{"formula": "hexagonal C(0001) grown on LiF(100)", "xc": "r2SCAN+rVV10", "shortest distance across the interface [Å]": 3.12, "interface dipole [eV]": 0.0566}
{"formula": "PrCd(111) grown on Nb₂O₅(100)", "xc": "r2SCAN+rVV10", "shortest distance across the interface [Å]": 2.33, "interface dipole [eV]": -2.30}
{"formula": "MoC(101̄0) grown on BaMgF₄(010)", "xc": "r2SCAN+rVV10", "shortest distance across the interface [Å]": 2.90, "interface dipole [eV]": 0.13}
{"formula": "Cu₂O(110) grown on CuInSe₂(110)", "xc": "r2SCAN+rVV10", "shortest distance across the interface [Å]": 2.17, "interface dipole [eV]": -0.659}
{"formula": "PtSe₂(0001) grown on PbTe(100)", "xc": "r2SCAN+rVV10", "shortest distance across the interface [Å]": 3.39, "interface dipole [eV]": 0.480}
{"formula": "Al(111) grown on BiGaO₃(010)", "xc": "r2SCAN+rVV10", "shortest distance across the interface [Å]": 3.21, "interface dipole [eV]": 0.404}
{"formula": "trigonal SiO₂(101̄0) grown on AlP(110)", "xc": "r2SCAN+rVV10", "shortest distance across the interface [Å]": 1.69}
{"formula": "InGaAs₂(001) [zincblende (100)] grown on FeAs₂(101)", "xc": "r2SCAN+rVV10", "shortest distance across the interface [Å]": 2.39}
{"formula": "Ag(111) grown on GdGaO₃(100)", "xc": "r2SCAN+rVV10", "shortest distance across the interface [Å]": 2.30, "interface dipole [eV]": 0.653}
{"formula": "Zr₉S₂(101) grown on tetragonal BaTiO₃(210)", "xc": "r2SCAN+rVV10", "shortest distance across the interface [Å]": 2.06, "interface dipole [eV]": 0.40}
{"formula": "Ta₂C(011̄1) grown on Ba₃P₄(110)", "xc": "r2SCAN+rVV10", "shortest distance across the interface [Å]": 2.45, "interface dipole [eV]": 2.68}
{"formula": "Fm-3m Al(111) on I4/mcm Ba3SiO5(112)", "xc": "r2SCAN+rVV10", "shortest distance across the interface [Å]": 1.77, "interface dipole [eV]": 2.17}
{"formula": "Fm-3m Al(100) on Fm-3m NaH(100)", "xc": "r2SCAN+rVV10", "shortest distance across the interface [Å]": 1.79, "interface dipole [eV]": 1.50}
{"formula": "ZrSi₂(010) grown on ZnGeAs₂(100)", "xc": "r2SCAN+rVV10", "shortest distance across the interface [Å]": 2.33}
{"formula": "ScAl₃(111) grown on Ag₂BaS₂(0001)", "xc": "r2SCAN+rVV10", "shortest distance across the interface [Å]": 2.52, "interface dipole [eV]": 0.191}
{"formula": "HoRh(110) grown on BAs(110)", "xc": "r2SCAN+rVV10", "shortest distance across the interface [Å]": 2.28, "interface dipole [eV]": -0.908}